With r2SCAN+rVV10, we obtain for Sr2CeI6 (space group C2/m) an average atomic basin volume of strontium from Bader analysis of 20.3 Å^3, an average atomic basin volume of cerium from Bader analysis of 25.9 Å^3 and an average atomic basin volume of iodine from Bader analysis of 54.4 Å^3.